AFQMC on cohesion (with the RPA's size correction) predicts that Ca5ZnO6 [C2/m] has an auxiliary-field QMC cohesive energy E_coh of 5.16 eV per atom and a proportion of the cohesion energy arising from correlation effects of 34 %.
AFQMC on cohesion (with the RPA's size correction) predicts that ordered K1.5Li1.5P [R-3m] has an auxiliary-field QMC cohesive energy E_coh of 2.35 eV per atom and a proportion of the cohesion energy arising from correlation effects of 45.7 %.